1. SnTe (Pnma): DFT (r2SCAN) electron-phonon coupling strength calculated with r2SCAN at a hole concentration of 0.05 per atom 0.438, Allen–Dynes log-average phonon frequency (0.05 holes/atom, r2SCAN) 5.7 meV, anisotropic Tc at a doping of 0.05 holes per atom (r2SCAN) 0.3 K, r2SCAN-calculated critical temperature for superconductivity at a hole doping level of 0.05 per atom 0.4 K; vs measured: SnTe (Fm-3m): superconducting temperature 0.21 K (2e+21 carriers per cm³)